DFT results

| compound | space group | method | remark | result |
|---|---|---|---|---|
| titanium trisulfide | P21/m | r2SCAN+SOC | The undoped crystal's own electrons and holes change the coefficient by 10 μV/K or more up to 10¹⁹ per cm³ at 600 K and up to 10¹⁹ at 900 K, and the second set's often at heavier doping and lower temperature too. Those values hang on the gap, and on giving electrons and holes the same relaxation time. r2SCAN usually makes a gap too narrow. HSE06 gives these bands a gap of 1.08 eV | undoped conductivity σ divided by scattering time τ at 300 K 0.00020 ×10¹⁸ per Ω m s; undoped conductivity σ divided by scattering time τ at 600 K 0.060 ×10¹⁸ per Ω m s; undoped conductivity σ divided by scattering time τ at 900 K 0.50 ×10¹⁸ per Ω m s |
| Sn5Bi2S8 | P-3m1 | HSE06+SOC | - | ratio of a-axis electrical conductivity to relaxation time at 300 K without doping 3.8 ×10¹⁸ per Ω m s; ratio of a-axis electrical conductivity to relaxation time at 600 K without doping 6.9 ×10¹⁸ per Ω m s; ratio of a-axis electrical conductivity to relaxation time at 900 K without doping 10 ×10¹⁸ per Ω m s |